Simulation summary

- rutile-type TaO₂: r²SCAN-L unit cell volume 71.00 Å³, number of atoms in the cell 6